DFT results

Re-Ni-Sn compound ReNiSn (No. 216) / WC / DOS within ~0.2 eV of E_F 1.254 states/eV per atom / mean magnitude of the group velocity on the Fermi surface 2.193 10⁵ m/s / spin polarization ratio near the Fermi energy -41.36 % / largest single-site spin moment (m_max) 1.395 Bohr magnetons
tungsten phosphide (W3P) (No. 5) / r²SCAN / DOS within ~0.4 eV of E_F 0.570 states/eV per atom